Simulation summary

## Pb6Se5S in P-62m, #189
DFT-r2SCAN results
conventional cell volume (Z = 1): 352.6 Å³
volume per atom: 29.39 Å³